At the r²SCAN+D3(BJ) level, SbBr₃ (No. 2) (at 2 GPa) shows a lowest optical phonon at the zone centre (negative if imaginary) of 45.29 cm⁻¹.

According to DFT (PBEsol), NaRb2N (C2) has a lowest optical phonon at the zone centre (negative if imaginary) of 57.93 cm⁻¹.

According to PET-OMat-S (machine-learned potential), ZnHg₃TeSe₃ (No. 8) has a lowest optical phonon at the zone centre (negative if imaginary) of 22.81 cm⁻¹.

At the DFT (r2SCAN) level, InSbO₃ (No. 160) (at 4.5 GPa) shows a lowest optical phonon at the zone centre (negative if imaginary) of 156.9 cm⁻¹, a mean electronic relative permittivity of 4.202 and a long-wavelength refractive index (mean over directions) of 2.050.

At the hybrid DFT (HSE06) level, Ta₃Pt₄ (No. 139) shows a lowest optical phonon at the zone centre (negative if imaginary) of 74.05 cm⁻¹.

According to MEAM (force field), L12 FePd₃ (at 5 GPa) has a lowest optical phonon at the zone centre (negative if imaginary) of 131.3 cm⁻¹.

At the PET-OMAD-S (machine-learned potential) level, GaAl₄AsSb₄ (No. 160) shows a lowest optical phonon at the zone centre (negative if imaginary) of 37.65 cm⁻¹.

At the DFT (PBEsol) level, ZrRuTe (No. 216) shows a lowest optical phonon at the zone centre (negative if imaginary) of 186.0 cm⁻¹ and a birefringence (extraordinary less ordinary index) of 0.000.

At the PET-OMat-S (machine-learned potential) level, Hf2Pd3Ag (P4mm) (-0.5% uniaxial strain along [001]) shows a lowest optical phonon at the zone centre (negative if imaginary) of 73.05 cm⁻¹.

According to PET-OMat-S (machine-learned potential), NiAu₂ (No. 139) has a lowest optical phonon at the zone centre (negative if imaginary) of 79.88 cm⁻¹.

According to r²SCAN+D3(BJ)-ATM, Mg4SiGeO8 (P3m1) has a lowest optical phonon at the zone centre (negative if imaginary) of 141.1 cm⁻¹, a mean electronic relative permittivity of 2.843, a long-wavelength refractive index (mean over directions) of 1.686 and a birefringence (extraordinary less ordinary index) of 0.044.

According to DFT (r2SCAN), NbPt₂ (No. 71) has a lowest optical phonon at the zone centre (negative if imaginary) of 104.8 cm⁻¹.

According to DFT (PBEsol), Al₂Tl₂TeSe₃ (No. 156) has a lowest optical phonon at the zone centre (negative if imaginary) of 32.28 cm⁻¹.

At the DFT (PBEsol) level, ZnAlPSe (R3m) shows a lowest optical phonon at the zone centre (negative if imaginary) of 75.90 cm⁻¹, a mean electronic relative permittivity of 7.781 and a long-wavelength refractive index (mean over directions) of 2.789.

At the DFT (r2SCAN) level, NiAs-type IrSn (P63/mmc) shows a lowest optical phonon at the zone centre (negative if imaginary) of 102.7 cm⁻¹.

At the rev-vdW-DF2 level, PdPtBr₆ (No. 148) shows a lowest optical phonon at the zone centre (negative if imaginary) of 59.01 cm⁻¹.

According to DFT (r2SCAN), Li₃Tl (No. 225) (at 3 GPa) has a lowest optical phonon at the zone centre (negative if imaginary) of 212.1 cm⁻¹.

According to DFT (r2SCAN), SrRuTeO₆ (No. 149) has a lowest optical phonon at the zone centre (negative if imaginary) of 123.2 cm⁻¹.

According to hybrid DFT (HSE06), Ta₅W₃ (No. 229) has a lowest optical phonon at the zone centre (negative if imaginary) of 122.0 cm⁻¹.

At the HISS level, CaInAlGe₂ (No. 156) shows a lowest optical phonon at the zone centre (negative if imaginary) of 65.89 cm⁻¹.

At the r²SCAN+rVV10 level, Mg₂SnZnO₄ (No. 25) shows a lowest optical phonon at the zone centre (negative if imaginary) of 99.39 cm⁻¹.

At the DFT (r2SCAN) level, Cd₃HgZn₂Te₆ (No. 8) (+2% biaxial strain in the (100) plane) shows a lowest optical phonon at the zone centre (negative if imaginary) of 25.78 cm⁻¹.

According to DFT (r2SCAN), D022 TaNi3 (I4/mmm) (-2.4% biaxial strain in the (100) plane) has a lowest optical phonon at the zone centre (negative if imaginary) of 176.4 cm⁻¹.

At the DFT (r2SCAN) level, LuNbGe₄ (No. 38) shows a lowest optical phonon at the zone centre (negative if imaginary) of 85.45 cm⁻¹.

At the DFT (r2SCAN) level, Hf₂ZrGa₃Al₆ (No. 69) (+0.8% biaxial strain in the (001) plane) shows a lowest optical phonon at the zone centre (negative if imaginary) of 67.82 cm⁻¹.

At the DFT (PBEsol) level, YCuInGa4 (P4/mmm) shows a lowest optical phonon at the zone centre (negative if imaginary) of 75.84 cm⁻¹.

At the MACE-MPA-0 (machine-learned potential) level, Mo₃Ni (No. 65) shows a lowest optical phonon at the zone centre (negative if imaginary) of 74.12 cm⁻¹.

According to DFT (r2SCAN), RbLiH₂Cl₄ (No. 97) has a lowest optical phonon at the zone centre (negative if imaginary) of -185.6 cm⁻¹, a mean electronic relative permittivity of 2.546, a long-wavelength refractive index (mean over directions) of 1.596 and a birefringence (extraordinary less ordinary index) of -0.135.

At the MACE-MPA-0 (machine-learned potential) level, Sn3Ge5 (Cm) (+2% biaxial strain in the (001) plane) shows a lowest optical phonon at the zone centre (negative if imaginary) of 46.57 cm⁻¹.

At the DFT (PBEsol) level, KIn₄I₅ (No. 87) shows a lowest optical phonon at the zone centre (negative if imaginary) of 20.37 cm⁻¹, a mean electronic relative permittivity of 7.054 and a long-wavelength refractive index (mean over directions) of 2.656.

At the DFT (r2SCAN) level, Sr₂Sc₂O₅ (No. 12) shows a lowest optical phonon at the zone centre (negative if imaginary) of 102.8 cm⁻¹, a mean electronic relative permittivity of 3.730 and a long-wavelength refractive index (mean over directions) of 1.931.

According to SevenNet-l3i5 (machine-learned potential), V₂Fe (No. 164) (at 2.5 GPa) has a lowest optical phonon at the zone centre (negative if imaginary) of 148.9 cm⁻¹.